Calculated properties

According to PBE, NaCrAs (#129) has a V/N of 19 Å³ per atom.
At the SevenNet-0 (machine-learned potential) level, NbWCN (#156) shows a V/N of 11 Å³ per atom.